Computed values

Mg2Cu5Ga4 in No. 69 | HSE06 | mean density of states in a window of roughly ±0.4 eV centred on EF: 0.218 states/eV per atom